Simulation summary

Crystal & Space group & Functional & DOS at the Fermi level [per eV per atom] \\
\hline
intermetallic YCuZnAl & #216 & r2SCAN & 0.25 \\
MoPt3Zn2 & P4/mmm & r2SCAN & 0.45 \\
intermetallic HfZrZn$_2$Ga & #38 & r2SCAN & 0.40 \\
intermetallic RhPt$_2$Cu$_8$ & #12 & r2SCAN & 0.36 \\
intermetallic BaZn$_2$Sn$_2$ & #129 & r2SCAN & 0.25 \\
intermetallic Sr$_3$Ca$_2$Bi$_3$ & #193 & r2SCAN+rVV10 & 0.029 \\
yttrium nickel silicide (Y$_2$NiSi) & #11 & r2SCAN & 0.34 \\
intermetallic NiZn$_2$Al$_6$ & #189 & r2SCAN & 0.25 \\
intermetallic Mg$_2$RuAl & #99 & r2SCAN & 0.32 \\
Li3Mn3RhS8 & R-3m & r2SCAN & 0.30 \\
intermetallic LaPt$_2$Cu$_3$ & #65 & r2SCAN & 0.32 \\
CaFe4Ga8 & I4/mmm & r2SCAN & 0.47 \\
Zr3AuN & Pm-3m & r2SCAN & 0.56 \\
intermetallic Mg$_6$Al$_7$ & #166 & r2SCAN & 0.37 \\
intermetallic Ti$_2$RhPt & #12 & r2SCAN & 0.77 \\
titanium manganese arsenide (TiMn$_2$As$_4$) & #12 & r2SCAN & 0.42 \\
intermetallic CaY$_3$Ni$_{14}$ & #160 & r2SCAN & 0.76 \\
Eu5Cr2O12 & C2/m & r2SCAN & 0.27 \\
lanthanum magnesium manganese germanide (LaMgMnGe$_2$) & #119 & r2SCAN & 0.29 \\
Sr5Ag2N & Fmmm & r2SCAN+rVV10 & 0.68 \\
lanthanum platinum zinc germanide (LaPtZnGe$_2$) & #129 & r2SCAN & 0.29 \\
scandium magnesium arsenide (Sc$_5$MgAs$_6$) & #12 & r2SCAN & 0.20 \\
zirconium gold carbide (Zr$_6$AuC$_4$) & #63 & r2SCAN & 0.36 \\
intermetallic TaW$_6$Mo & #123 & r2SCAN & 0.34 \\
intermetallic ScNbCr$_4$ & #216 & r2SCAN & 0.40 \\
yttrium platinum copper germanide (Y$_2$Pt$_4$CuGe$_3$) & #115 & r2SCAN & 0.47 \\
yttrium platinum gallium germanide (Y$_3$PtGa$_3$Ge$_2$) & #189 & r2SCAN & 0.38 \\
double perovskite Ba$_2$NiOsO$_6$ & - & r2SCAN+U & 0.60 \\
intermetallic YNiPdSn & #216 & r2SCAN & 0.56 \\
magnesium palladium antimonide (MgPd$_8$Sb$_2$) & #71 & r2SCAN & 0.29 \\
zirconium silicide (Zr$_5$Si$_4$) & #193 & r2SCAN & 0.42 \\
Mn4AsP3 & Pmm2 & r2SCAN & 0.44 \\